Calculated properties

AlMo4Te4Se4 (space group F-43m) by r2SCAN meta-GGA -> magnitude of C_Q(Mo) 1.40 MHz, highest-frequency Mo NQR line 0.396 MHz, electric field gradient V_zz at Te 6.62 ×10²¹ V/m², asymmetry parameter η of the Te EFG tensor 0.10, electric field gradient V_zz at Se -9.74 ×10²¹ V/m², asymmetry parameter η of the Se EFG tensor 0.23